crystal & symmetry & theory & remark & result \\
\hline
InGeSe & R$\bar{3}$m & optB86b-vdW & - & unit-cell volume (hexagonal axes, 18 atoms) 499.3 Å³; volume per atom 27.74 Å³ \\
alpha-CsSb & P2$_{1}$2$_{1}$2$_{1}$ & DFT (PBEsol) & - & unit cell volume (Z = 8) 730.2 Å³ \\
KMgMoCl$_{6}$ & P$\bar{3}$1c & r²SCAN+U+rVV10 & - & cell volume (Z = 2) 485.6 Å³ \\
Mg$_{4}$NbO$_{5}$ & I4/m & MACE-MPA-0 (machine-learned potential) & - & unit-cell volume 206.1 Å³; number of atoms in the cell 20 \\
NbNi2Al & Fm-3m & DFT (PBEsol) & - & unit-cell volume 208.0 Å³; number of formula units Z 4 \\
Bi$_{4}$O$_{4}$TeS & Cmmm & r2SCAN meta-GGA & - & volume of the conventional unit cell (Z = 2) 383.7 Å³ \\
BaMg$_{8}$Al$_{4}$ & I4/mmm & revTPSS & - & cell volume V (Z = 2) 578.5 Å³ \\
3R-TaSe$_{2}$ & - & r²SCAN+rVV10 & - & volume of the unit cell (hexagonal axes) 201.0 Å³; number of atoms in the cell 9 \\
Ca$_{3}$LaFe$_{8}$ & P$\bar{4}$m2 & DFT (PBE) & - & unit cell volume (Z = 1) 226.0 Å³; volume per atom 18.83 Å³ \\
Ti2CSb & P63/mmc & DFT (PBEsol) & - & conventional cell volume (Z = 2) 116.4 Å³ \\
Sr(BrO$_{3}$)$_{2}$·H$_{2}$O & C2/c & r²SCAN+rVV10 & - & volume of the unit cell (Z = 4) 613.9 Å³ \\
perovskite MgGeO$_{3}$ & - & r2SCAN meta-GGA & - & cell volume (Z = 4) 183.3 Å³ \\
KSnO$_{3}$ & P4mm & DFT (PBEsol) & - & cell volume V 82.81 Å³; number of formula units Z 1 \\
spinel Y$_{2}$CdSe$_{4}$ & - & r2SCAN meta-GGA & - & unit cell volume 1614 Å³; number of atoms in the cell 56 \\
delafossite CuAlO$_{2}$ & R$\bar{3}$m & DFT-LDA & - & unit cell volume (hexagonal axes, Z = 3) 115.3 Å³ \\
CaAgCl$_{3}$ & P$\bar{3}$1m & SevenNet-0 (machine-learned potential) & doubtful: it relaxed to a cell whose proportions differ from the given one's by over 8% & conventional cell volume 293.8 Å³; number of formula units Z 2 \\
Hf$_{2}$NbC$_{2}$ & C2/m & r2SCAN meta-GGA & - & conventional cell volume 286.4 Å³; number of atoms in the cell 20 \\
Cs$_{2}$Rb$_{2}$AuI$_{2}$Br & Cmmm & WC & - & unit cell volume 736.6 Å³; number of formula units Z 2; volume per atom 46.04 Å³ \\
LiVCl$_{3}$ & P6$_{3}$22 & r²SCAN+U & - & unit cell volume (10 atoms) 203.1 Å³; volume per atom 20.31 Å³ \\
CsAg2HgF8 & P-1 & r2SCAN meta-GGA & - & cell volume (12 atoms) 212.9 Å³ \\
Tl3In3TeS2 & P31m & r²SCAN+rVV10 & - & cell volume 258.5 Å³; number of atoms in the cell 9 \\
Fe$_{2}$N & P$\bar{3}$1m & DFT (PBEsol) & - & conventional cell volume (9 atoms) 80.77 Å³; volume per atom 8.975 Å³ \\
Sc2Pd8Te & P4/mmm & r2SCAN meta-GGA & - & cell volume V (Z = 1) 183.9 Å³ \\
Fe$_{3}$Co$_{2}$Ni$_{3}$ & P4mm & EAM (force field) & - & volume of the conventional unit cell (8 atoms) 89.78 Å³; volume per atom 11.22 Å³ \\